{"formula": "In2CdS4", "sg": "I4/m", "xc": "HSE06 hybrid DFT", "unit cell volume (Z = 2) [Å³]": 375.4}
{"formula": "Mo3Se2S4", "sg": "P1", "xc": "DFT-LDA", "unit cell volume (Z = 1) [Å³]": 160.6}
{"formula": "Zn3BeSe4", "sg": "I-42m", "xc": "DFT-LDA", "cell volume (16 atoms) [Å³]": 322.1}
{"formula": "In2Cs2Br3Cl3", "sg": "Fmm2", "xc": "DFT-LDA", "cell volume V [Å³]": 1309, "number of formula units Z": 4}
{"formula": "Zn2Cd3Te5", "sg": "Cm", "xc": "r2SCAN meta-GGA", "unit cell volume [Å³]": 648.1, "number of atoms in the cell": 20}
{"formula": "TcTa4C4", "sg": "I4/m", "xc": "r2SCAN meta-GGA", "volume of the conventional unit cell [Å³]": 212.8, "number of formula units Z": 2}
{"formula": "RbCN", "sg": "Pmmn", "xc": "revPBE0", "volume of the unit cell (6 atoms) [Å³]": 170.9, "volume per atom [Å³]": 28.49}
{"formula": "SnHgNa2Cl6", "sg": "R3", "xc": "r2SCAN meta-GGA", "cell volume V (hexagonal axes, Z = 3) [Å³]": 798.9}
{"formula": "ZnCd5Se3Te3", "sg": "P3m1", "xc": "PET-MAD-S 1.6+D3(BJ) (machine-learned potential)", "conventional cell volume (12 atoms) [Å³]": 363.8, "volume per atom [Å³]": 30.32}
{"formula": "IrPt3Si4", "sg": "Cm", "xc": "PET-OMat-S (machine-learned potential)", "cell volume V (32 atoms) [Å³]": 482.0, "volume per atom [Å³]": 15.06}
{"formula": "Ga7PtCa2", "sg": "P-4m2", "xc": "r2SCAN meta-GGA", "unit cell volume (Z = 1) [Å³]": 192.3}
{"formula": "Zn2PI", "sg": "R-3m", "xc": "MACE-MPA-0 (machine-learned potential)", "unit cell volume (hexagonal axes) [Å³]": 262.5, "number of atoms in the cell": 12}
{"formula": "Zn4SbPN6", "sg": "Cm", "xc": "r2SCAN meta-GGA", "unit cell volume [Å³]": 279.9, "number of formula units Z": 2}
{"formula": "SnNaH", "sg": "Ama2", "xc": "r2SCAN meta-GGA", "conventional cell volume [Å³]": 260.9, "number of formula units Z": 4, "volume per atom [Å³]": 21.74}
{"formula": "ReWS2Te2", "sg": "P3m1", "xc": "optB88-vdW", "cell volume [Å³]": 131.9, "number of atoms in the cell": 6}
{"formula": "Li6Ta7", "sg": "R-3m", "xc": "r2SCAN meta-GGA", "unit cell volume (hexagonal axes) [Å³]": 626.8, "number of atoms in the cell": 39}
{"formula": "CaPt2B2C", "sg": "I4/mmm", "xc": "GGA-PBEsol", "unit cell volume (Z = 2) [Å³]": 152.9}
{"formula": "In4Al2ZnMgSr4", "sg": "P1", "xc": "r2SCAN+D3(BJ)", "unit cell volume (12 atoms) [Å³]": 328.0}
{"formula": "Cd6S2TeSe3", "sg": "Cm", "xc": "PET-MAD-S 1.6 (machine-learned potential)", "unit cell volume (24 atoms) [Å³]": 687.0}
{"formula": "VCoOsBe", "sg": "F-43m", "xc": "r2SCAN meta-GGA", "conventional cell volume (16 atoms) [Å³]": 181.8}
{"formula": "rock-salt CrN", "sg": "Fm-3m", "xc": "MACE-MPA-0 (machine-learned potential)", "remark": "not the ground state", "volume of the conventional unit cell [Å³]": 69.22, "number of formula units Z": 4}
{"formula": "KI3", "sg": "C2/m", "xc": "GGA-PBE", "unit-cell volume [Å³]": 1911, "number of formula units Z": 8}
{"formula": "Ga4P2SbAs", "sg": "I-4", "xc": "SevenNet-l3i5 (machine-learned potential)", "volume of the unit cell (16 atoms) [Å³]": 375.9, "volume per atom [Å³]": 23.49}
{"formula": "Pt2DySi", "sg": "Pnma", "xc": "r2SCAN meta-GGA", "unit cell volume (Z = 4) [Å³]": 277.8, "volume per atom [Å³]": 17.36}
{"formula": "Ga3AlBAs5", "sg": "R3m", "xc": "r2SCANh", "cell volume V (hexagonal axes, 30 atoms) [Å³]": 626.5}
{"formula": "B2NP", "sg": "P-4m2", "xc": "GGA-PBE", "cell volume V (4 atoms) [Å³]": 35.06}
{"formula": "Zn6IrCa2", "sg": "P-3m1", "xc": "PET-OMat-S (machine-learned potential)", "cell volume V [Å³]": 166.3, "number of formula units Z": 1, "volume per atom [Å³]": 18.48}
{"formula": "Ni4Co2FeMn", "sg": "C2/m", "xc": "PET-OMat-S (machine-learned potential)", "unit cell volume [Å³]": 177.8, "number of formula units Z": 2}
{"formula": "MnTbGe", "sg": "Pnma", "xc": "GGA-PBE", "unit cell volume [Å³]": 234.2, "number of atoms in the cell": 12, "volume per atom [Å³]": 19.52}
{"formula": "KTaO3", "sg": "Pm-3m", "xc": "B3LYP", "conventional cell volume (Z = 1) [Å³]": 64.80, "volume per atom [Å³]": 12.96}
{"formula": "InNb3", "sg": "Cmmm", "xc": "optB86b-vdW", "cell volume [Å³]": 150.7, "number of atoms in the cell": 8}
{"formula": "Fe2SrSiO5", "sg": "P6_3", "xc": "r2SCAN+U", "unit-cell volume [Å³]": 723.1, "number of formula units Z": 6}